Compound	Space group	Theory	Remark	min. optical phonon freq. at Γ (imag. as negative) [cm-1]
Ni2GeSi	Pmm2	MACE-MPA-0 (machine-learned potential)	doubtful	117.2